compound	space group	theory	result
BaAu	No. 166	DFT (PBEsol)	unit cell volume (hexagonal axes) 468.9 Å³; number of atoms in the cell 12
TlLaW2O8	No. 82	r2SCAN meta-GGA	unit cell volume (Z = 2) 371.0 Å³
chalcopyrite CdSiAs2	I-42d	r2SCAN meta-GGA	volume of the conventional unit cell (Z = 4) 383.0 Å³
ordered Al0.5In0.25Ga0.25	No. 123	DFT (PBEsol)	unit cell volume (4 atoms) 75.64 Å³
Hg3SnSe2Te2	No. 123	PET-OMAD-S (machine-learned potential)	cell volume 206.3 Å³; number of formula units Z 1; volume per atom 25.79 Å³
Zr2TlC MAX phase	-	r2SCAN meta-GGA	cell volume V 148.4 Å³; number of formula units Z 2
half-Heusler YNiSb	-	DFT-LDA	unit cell volume 238.3 Å³; number of atoms in the cell 12; volume per atom 19.86 Å³
Y3Cd2Ag	No. 123	WC	unit cell volume (6 atoms) 146.0 Å³
MnPt2Ni9	P-3m1	SevenNet-l3i5 (machine-learned potential)	volume of the conventional unit cell (12 atoms) 141.0 Å³
MoPt5	No. 65	HSE06 hybrid DFT	conventional cell volume 181.1 Å³; number of formula units Z 2; volume per atom 15.09 Å³
TiTaSiGe	No. 8	PET-OMAD-S (machine-learned potential)	unit cell volume 124.7 Å³; number of formula units Z 2; volume per atom 15.58 Å³
Zn3SnPb2As3Sb3	No. 8	HSE06 hybrid DFT	unit-cell volume (Z = 2) 703.3 Å³